Calculated properties

compound & functional & remark & Schottky barrier height for electrons [eV] & Schottky barrier height for holes [eV] \\
\hline
Mo2C(010) (Pbcn) on a BaAl2O4(0001) (P6322) substrate & r2SCAN+rVV10 with HSE06 band edges & this method failed a lab check: a barrier's change between two metals on one substrate & 1.59 & 4.05 \\